| compound | symmetry | theory | mean distance from Au to its 3 nearest neighbours [Å] | mean distance from Ag to its 3 nearest neighbours [Å] |
|---|---|---|---|---|
| monoclinic Sr4Ag3AuBi4 | Cm | r²SCAN | 2.838 | 2.828 |